Compound	Method	Result
F-43m InP(110) deposited on F-43m AlSb(110)	r²SCAN+rVV10	ΔEv (InP relative to AlSb) -0.71 eV
Fm-3m NaBr(110) on P2/c InTaO4(110)	r²SCAN+rVV10 with HSE06 band edges	ΔEv (NaBr relative to InTaO4) 0.728 eV; ΔEc (NaBr relative to InTaO4) 0.707 eV
Pa-3 MgSe2(100) deposited on Fm-3m SrTe(100)	r²SCAN+rVV10 with HSE06 band edges	ΔEv (MgSe2 relative to SrTe) -0.06 eV; ΔEc (MgSe2 relative to SrTe) 0.41 eV
I4/mcm SrS2(112) deposited on R-3 Ba2BiSbO6(11-20)	r²SCAN+rVV10 with HSE06 band edges	ΔEv (SrS2 relative to Ba2BiSbO6) 1.28 eV; ΔEc (SrS2 relative to Ba2BiSbO6) 0.95 eV